First-principles data

Within HSE06, LaAlS3 (R-3c) is found to have a volume of 20 Å³/atom.

PtCu$_6$ (R-3, rhombohedral) was studied in EAM (force field), where its volume equals 12 Å³/atom.